We ran r²SCAN+rVV10 on BaS2 (space group C2/c, monoclinic) and found that its shear modulus is 14 GPa and its Young modulus is 38 GPa.

When W3MoSe8 (space group P-6m2) is calculated with r²SCAN+rVV10, the shear modulus is 37.2 GPa, the Young modulus is 90.0 GPa, the Poisson's ratio σ is 0.21, the density ρ is 8.57 g/cm³, the K is 38.9 GPa and the elastic anisotropy index Aᵁ is 4.4.

We ran DFT-r2SCAN on NiSiP2 (space group P-4m2, tetragonal) and found that its shear modulus is 46.7 GPa, its Young modulus is 124 GPa, its Poisson's ratio σ is 0.32, its density ρ is 3.70 g/cm³, its K is 116 GPa and its elastic anisotropy index Aᵁ is 0.47.

When Ti2FePt2CuAl2 (space group P-4m2, tetragonal) is calculated with DFT-r2SCAN, the shear modulus is 65.5 GPa, the Young modulus is 175 GPa, the Poisson's ratio σ is 0.34, the density ρ is 9.67 g/cm³, the K is 178 GPa and the elastic anisotropy index Aᵁ is 1.6.